[DFT (r2SCAN)] LaMgZn2Si2 [P-3m1]: Im ε_inter at ħω = 0.5 eV = 21, Im ε_inter at ħω = 0.75 eV = 19, Im ε_inter at ħω = 1 eV = 18, Im ε_inter at ħω = 1.25 eV = 24, Im ε_inter at ħω = 1.5 eV = 21, Im ε_inter at ħω = 2 eV = 22
[DFT (r2SCAN)] Ru2NiSi [P4/mmm, tetragonal]: Im ε_inter at ħω = 3 eV = 17, Im ε_inter at ħω = 5 eV = 8.9
[DFT (r2SCAN)] CaSn5 [Immm, orthorhombic]: Im ε_inter at ħω = 0.5 eV = 110, Im ε_inter at ħω = 0.75 eV = 74, Im ε_inter at ħω = 1 eV = 67, Im ε_inter at ħω = 1.25 eV = 48, Im ε_inter at ħω = 1.5 eV = 40, Im ε_inter at ħω = 2 eV = 18
[DFT (r2SCAN)] CaRh2 [P63/mmc]: Im ε_inter at ħω = 0.5 eV = 58, Im ε_inter at ħω = 0.75 eV = 66, Im ε_inter at ħω = 1 eV = 41, Im ε_inter at ħω = 1.25 eV = 39, Im ε_inter at ħω = 1.5 eV = 28, Im ε_inter at ħω = 2 eV = 19
[DFT (r2SCAN)] LaRhGa [Pnma, orthorhombic]: Im ε_inter at ħω = 3 eV = 15, Im ε_inter at ħω = 5 eV = 9.0
[DFT (r2SCAN)] LaRh2Al9 [I41/amd, tetragonal]: Im ε_inter at ħω = 0.5 eV = 97, Im ε_inter at ħω = 0.75 eV = 58, Im ε_inter at ħω = 1 eV = 47, Im ε_inter at ħω = 1.25 eV = 33, Im ε_inter at ħω = 1.5 eV = 28, Im ε_inter at ħω = 2 eV = 26
[DFT (r2SCAN)] Ag2Au2Bi [C2/m, monoclinic]: Im ε_inter at ħω = 0.5 eV = 72, Im ε_inter at ħω = 0.75 eV = 63, Im ε_inter at ħω = 1 eV = 48, Im ε_inter at ħω = 1.25 eV = 36, Im ε_inter at ħω = 1.5 eV = 33, Im ε_inter at ħω = 2 eV = 22
[DFT (r2SCAN)] Ce7Ni3 [P63mc, hexagonal]: Im ε_inter at ħω = 0.5 eV = 127, Im ε_inter at ħω = 0.75 eV = 87, Im ε_inter at ħω = 1 eV = 58, Im ε_inter at ħω = 1.25 eV = 41, Im ε_inter at ħω = 1.5 eV = 32, Im ε_inter at ħω = 2 eV = 22
[DFT (r2SCAN)] Ba4ONF2 [P2/m]: Im ε_inter at ħω = 0.5 eV = 0.63, Im ε_inter at ħω = 0.75 eV = 0.22, Im ε_inter at ħω = 1 eV = 0.28, Im ε_inter at ħω = 1.25 eV = 0.46, Im ε_inter at ħω = 1.5 eV = 0.73, Im ε_inter at ħω = 2 eV = 0.49
[DFT (r2SCAN)] Ag2Zn7Al2 [C2/m]: Im ε_inter at ħω = 0.5 eV = 72, Im ε_inter at ħω = 0.75 eV = 75, Im ε_inter at ħω = 1 eV = 61, Im ε_inter at ħω = 1.25 eV = 58, Im ε_inter at ħω = 1.5 eV = 52, Im ε_inter at ħω = 2 eV = 33
[DFT (r2SCAN)] Ca3Ru2Ge7 [Cmmm]: Im ε_inter at ħω = 3 eV = 13, Im ε_inter at ħω = 5 eV = 8.5
[DFT (r2SCAN)] Y2Ir6B [Fm-3m, cubic]: Im ε_inter at ħω = 3 eV = 23, Im ε_inter at ħω = 5 eV = 13
[DFT (r2SCAN)] Co2Al2Ge [P-3m1, trigonal]: Im ε_inter at ħω = 0.5 eV = 37, Im ε_inter at ħω = 0.75 eV = 21, Im ε_inter at ħω = 1 eV = 10, Im ε_inter at ħω = 1.25 eV = 15, Im ε_inter at ħω = 1.5 eV = 15, Im ε_inter at ħω = 2 eV = 13
[DFT (r2SCAN)] TiMnPtGa [F-43m, cubic]: Im ε_inter at ħω = 0.5 eV = 28, Im ε_inter at ħω = 0.75 eV = 24, Im ε_inter at ħω = 1 eV = 29, Im ε_inter at ħω = 1.25 eV = 24, Im ε_inter at ħω = 1.5 eV = 25, Im ε_inter at ħω = 2 eV = 26
[DFT (r2SCAN)] LaAg8Al4 [I4/mmm, tetragonal]: Im ε_inter at ħω = 3 eV = 9.1, Im ε_inter at ħω = 5 eV = 5.1
[DFT (r2SCAN)] La2Au6Ge3 [P-62m, hexagonal]: Im ε_inter at ħω = 3 eV = 13, Im ε_inter at ħω = 5 eV = 6.4